ordered Cd$_{0.5}$Zn$_{0.5}$Te (R3m), Al-for-Zn substitution
functional: r2SCAN+rVV10 with HSE06 band edges
transition level below conduction band (+1/0): 0.02 eV

Ba$_{3}$MgSb$_{2}$O$_{9}$ (P6$_{3}$/mmc), Mg vacancy
functional: HSE06
remark: further charges may be stable
transition level below conduction band (+4/+2): 4.58 eV
transition level above valence band (+2/+1): 0.60 eV
transition level below conduction band (+2/+1): 4.21 eV
transition level above valence band (+1/-2): 0.88 eV
transition level below conduction band (+1/-2): 3.94 eV

KTlO$_{2}$ (R$\bar{3}$m), Cl-for-O substitution
functional: r2SCAN with HSE06 band edges
remark: further charges may be stable
transition level below conduction band (+1/0): 0.03 eV

hafnium(IV) nitride (Hf$_{3}$N$_{4}$) (C2/m), O-for-N substitution, 4i site at (0.15, 0, 0.34)
functional: r2SCAN with HSE06 band edges
remark: further charges may be stable
transition level below conduction band (+1/0): 0.00 eV

CdGeAsP (I212121), Gd on Cd's site
functional: r2SCAN with HSE06 band edges
remark: 4f levels left out
transition level below conduction band (+1/0): 0.00 eV